DFT-r2SCAN run on ordered Sn0.5Ge0.5 (F-43m) finished: volume of the conventional unit cell (8 atoms) = 230.3 Å³, volume per atom = 28.78 Å³
WC run on chalcopyrite CuGaSe2 (I-42d) finished: volume of the conventional unit cell = 356.7 Å³, number of formula units Z = 4
DFT (LDA) run on Ge3Pb (P-4m2) finished: volume of the conventional unit cell = 101.6 Å³, number of formula units Z = 1
DFT-PBE run on ordered Sn0.75Si0.25O2 (P3m1) finished: volume of the conventional unit cell = 310.5 Å³, number of atoms in the cell = 12
rVV10 run on In4SSe (C2/m) finished: volume of the conventional unit cell = 344.2 Å³, number of formula units Z = 2
DFT-PBEsol run on Ca2O4Sn (P21/c) finished: volume of the conventional unit cell (Z = 4) = 422.0 Å³
r2SCAN+rVV10 run on antifluorite Li2Te (Fm-3m) finished: volume of the conventional unit cell = 272.2 Å³, number of atoms in the cell = 12, volume per atom = 22.68 Å³
r2SCAN+rVV10 run on cubic BaO3Sn (Pm-3m) finished: volume of the conventional unit cell = 69.85 Å³, number of atoms in the cell = 5
TM run on Cu3NbV2 (P4/mmm) finished: volume of the conventional unit cell (Z = 1) = 78.40 Å³
DFT-r2SCAN run on K2Li2O4Th (C2/m) finished: volume of the conventional unit cell = 286.9 Å³, number of atoms in the cell = 18
DFT-r2SCAN run on NbO2 (I41/a) finished: volume of the conventional unit cell = 562.1 Å³, number of atoms in the cell = 48
DFT-r2SCAN run on AgLa4Zn3 (P4/mmm) finished: volume of the conventional unit cell = 214.0 Å³, number of formula units Z = 1, volume per atom = 26.75 Å³
PET-MAD-S 1.6 (machine-learned potential) run on AlGa3In2P6 (Cm) finished: volume of the conventional unit cell = 531.2 Å³, number of atoms in the cell = 24
PET-OMat-S (machine-learned potential) run on BaIrLa2 (R-3m) finished: volume of the conventional unit cell (hexagonal axes, Z = 3) = 493.6 Å³
DFT-r2SCAN run on As2Be4Te (P42/nmc) finished: volume of the conventional unit cell = 237.6 Å³, number of atoms in the cell = 14
DFT-r2SCAN run on AgLa2Rh3Sn4 (P-4m2) finished: volume of the conventional unit cell = 224.9 Å³, number of atoms in the cell = 10
DFT-r2SCAN run on GeO8Si3 (P1) finished: volume of the conventional unit cell = 182.9 Å³, number of formula units Z = 1
DFT-r2SCAN run on MnScSi2Zr (C2/m) finished: volume of the conventional unit cell (Z = 4) = 337.2 Å³
DFT-r2SCAN run on BiI3Mg3 (Pm) finished: volume of the conventional unit cell (7 atoms) = 284.9 Å³, volume per atom = 40.69 Å³
DFT-r2SCAN run on Ca3O5Si (P-43m) finished: volume of the conventional unit cell (9 atoms) = 122.3 Å³
DFT-r2SCAN run on F6PdTl2Zn (P4/mmm) finished: volume of the conventional unit cell (Z = 1) = 150.0 Å³
rVV10 run on CeAl2 (Fd-3m) finished: volume of the conventional unit cell = 506.9 Å³, number of formula units Z = 8
DFT-PBEsol run on Nb (Fddd) finished: volume of the conventional unit cell (8 atoms) = 142.4 Å³
DFT-PBEsol run on Ge4Si (C2/m) finished: volume of the conventional unit cell = 446.6 Å³, number of formula units Z = 4